ordered HfPdAgIn0.5Al0.5 in #115 by DFT (r2SCAN) → hyperbolic spectral bandwidth Δ(ħω) 0.00 eV, absorptive part ε2 of the interband dielectric function averaged from 800 to 2500 nm 25
La3PdIn5 in P-62m by DFT (r2SCAN) → hyperbolic spectral bandwidth Δ(ħω) 0.00 eV, absorptive part ε2 of the interband dielectric function averaged from 800 to 2500 nm 31
Ti5PdPt2 in #115 by DFT (r2SCAN) → hyperbolic spectral bandwidth Δ(ħω) 0.00 eV, absorptive part ε2 of the interband dielectric function averaged from 800 to 2500 nm 53
ordered Mg1.5Zn1.5Al4 in #71 by DFT (r2SCAN) → hyperbolic spectral bandwidth Δ(ħω) 0.00 eV, absorptive part ε2 of the interband dielectric function averaged from 800 to 2500 nm 73
LaZn2Ga5 in Immm by DFT (r2SCAN) → hyperbolic spectral bandwidth Δ(ħω) 0.00 eV, absorptive part ε2 of the interband dielectric function averaged from 800 to 2500 nm 69
Sc2Pd4Zn3 in #12 by DFT (r2SCAN) → hyperbolic spectral bandwidth Δ(ħω) 0.00 eV, absorptive part ε2 of the interband dielectric function averaged from 800 to 2500 nm 41
TiAu in P4/mmm by DFT (r2SCAN) → hyperbolic spectral bandwidth Δ(ħω) 0.00 eV, absorptive part ε2 of the interband dielectric function averaged from 800 to 2500 nm 23
LaCuAuSi2 in #119 by DFT (r2SCAN) → hyperbolic spectral bandwidth Δ(ħω) 0.00 eV, absorptive part ε2 of the interband dielectric function averaged from 800 to 2500 nm 22
Sc2NiRhAl4 in #38 by DFT (r2SCAN) → hyperbolic spectral bandwidth Δ(ħω) 0.00 eV, absorptive part ε2 of the interband dielectric function averaged from 800 to 2500 nm 32
FeCo4Ir in #123 by DFT (r2SCAN) → hyperbolic spectral bandwidth Δ(ħω) 0.00 eV, absorptive part ε2 of the interband dielectric function averaged from 800 to 2500 nm 42
Mg6Pd5Zn in #71 by DFT (r2SCAN) → hyperbolic spectral bandwidth Δ(ħω) 0.00 eV, absorptive part ε2 of the interband dielectric function averaged from 800 to 2500 nm 31
CaZn3 in Cmcm by DFT (r2SCAN) → hyperbolic spectral bandwidth Δ(ħω) 0.00 eV, absorptive part ε2 of the interband dielectric function averaged from 800 to 2500 nm 36